WC predicts that RuPd2Co3Si3 [Amm2] (remark: another spin order may be lower) has a total spin moment of 2.19 μB per formula unit.

PBE+U predicts that Gd6Rh12PdHg4 [Im-3m] (remark: another spin order may be lower) has a total spin moment of 42.94 μB per formula unit.

r2SCAN gives LiPbIrF₆ [P312] a total spin moment of 0.00 μB per formula unit.

r2SCAN predicts that HfTi₃Fe₄Sb₄ [P4̄3m] has a total spin moment of 3.97 μB per formula unit.

r2SCAN gives Fe4BAs2 [I4/mcm] a total spin moment of 9.4 μB per formula unit.

r2SCAN gives Cu₂Ni₃O₅ [C2/c] a total spin moment of 0.00 μB per formula unit.

r2SCAN gives Cs₂SrO₂ [Ibam] a total spin moment of 0.00 μB per formula unit.

r²SCAN+rVV10 predicts that CoGa2O4 [Imma] (remark: in its own antiferromagnetic order) has a total spin moment of 0.00 μB per formula unit.

r²SCAN+U predicts that Cu₃VO₃ [C2/m] (remark: the magnetic order is undecided) has a total spin moment of 0.95 μB per formula unit.

r2SCAN predicts that Fe₄Pt₃CuNi [Cm] (remark: another spin order may be lower) has a total spin moment of 13.83 μB per formula unit.

r2SCAN predicts that CrSiP [C2/m] (remark: the magnetic order is undecided) has a total spin moment of 0.4 μB per formula unit.

r²SCAN+rVV10 gives Zn2Be5Mn3S10 [P3m1] a total spin moment of 0.00 μB per formula unit.

r2SCAN predicts that LaFe₄Sn₆ [I4̄2m] has a total spin moment of 9.70 μB per formula unit.

r2SCAN gives Ho₃Ni₆In₂ [Im3̄m] (remark: 4f moments left out) a total spin moment of 0.00 μB per formula unit.

PBEsol gives PrAg2Si2 [I4/mmm] (remark: other calculations of this phase find no net moment) a total spin moment of 2.14 μB per formula unit.

HSE06 gives sulvanite-type Cu₃TaTe₄ a total spin moment of 0.00 μB per formula unit.